## Ag3O (silver oxide) (P-31m, #162), (10-10) face, top layer O, then 2 Ag
r2SCAN meta-GGA results
tensile surface stress averaged over directions: 1.7 N/m

## VP2O7(100) surface (P21, #4), top layer O, then O
r²SCAN+U results
tensile surface stress averaged over directions: -0.5 N/m